formula; method; unit cell volume [Å³]; number of atoms in the cell; volume per atom [Å³]
hcp Au; vdW-DF-C09; 34.84; 2; 17.42